tetragonal SnGaYBr6 (space group P42nm, no. 102)
functional: r2SCAN+rVV10
V_zz(Sn): -2.23 ×10²¹ V/m²
EFG asymmetry parameter η at the Sn site: 0.97

rhombohedral AmCsTe2 (space group R-3m, no. 166)
functional: r2SCAN+rVV10
V_zz(Cs): -9.17 ×10²¹ V/m²
EFG asymmetry parameter η at the Cs site: 0.00
absolute value of eQV_zz/h at the cesium nucleus: 0.760 MHz
highest ν_NQR(Cs): 0.163 MHz
V_zz(Te): 2.35 ×10²¹ V/m²
EFG asymmetry parameter η at the Te site: 0.00

monoclinic Y4N2Se2S (space group C2/m, no. 12)
functional: DFT-r2SCAN
V_zz(N): -1.99 ×10²¹ V/m²
EFG asymmetry parameter η at the N site: 0.14
absolute value of eQV_zz/h at the nitrogen nucleus: 0.982 MHz
highest ν_NQR(N): 0.770 MHz
V_zz(Se): 2.07 ×10²¹ V/m²
EFG asymmetry parameter η at the Se site: 0.28

orthorhombic Al3Fe2La (space group Cmcm, no. 63)
functional: DFT-r2SCAN
V_zz(La): -12.3 ×10²¹ V/m²
EFG asymmetry parameter η at the La site: 0.48
absolute value of eQV_zz/h at the lanthanum nucleus: 61.3 MHz
highest ν_NQR(La): 12.8 MHz
V_zz(Fe): -5.67 ×10²¹ V/m²
EFG asymmetry parameter η at the Fe site: 0.50

La2Rh4Ge3As (space group P-4m2)
functional: DFT-r2SCAN
V_zz(La): -2.49 ×10²¹ V/m²
EFG asymmetry parameter η at the La site: 0.49
absolute value of eQV_zz/h at the lanthanum nucleus: 12.4 MHz
highest ν_NQR(La): 2.59 MHz
V_zz(As): -9.06 ×10²¹ V/m²
EFG asymmetry parameter η at the As site: 0.00

orthorhombic MgCa2Sb2 (space group Cmc21, no. 36)
functional: r2SCAN+rVV10
V_zz(Mg): 0.90 ×10²¹ V/m²
EFG asymmetry parameter η at the Mg site: 0.69
absolute value of eQV_zz/h at the magnesium nucleus: 4.35 MHz
highest ν_NQR(Mg): 1.21 MHz

orthorhombic ZnFeO2F5 (space group Imma, no. 74)
functional: r2SCAN+U
V_zz(Zn): 14.8 ×10²¹ V/m²
EFG asymmetry parameter η at the Zn site: 0.06
absolute value of eQV_zz/h at the zinc nucleus: 43.7 MHz
highest ν_NQR(Zn): 13.1 MHz
V_zz(Fe): 3.30 ×10²¹ V/m²
EFG asymmetry parameter η at the Fe site: 0.12

orthorhombic Ga2CuMg3 (space group Ibam, no. 72)
functional: DFT-r2SCAN
V_zz(Cu): 1.72 ×10²¹ V/m²
EFG asymmetry parameter η at the Cu site: 0.06
absolute value of eQV_zz/h at the copper nucleus: 9.13 MHz
highest ν_NQR(Cu): 4.57 MHz
V_zz(Ga): -6.12 ×10²¹ V/m²
EFG asymmetry parameter η at the Ga site: 0.25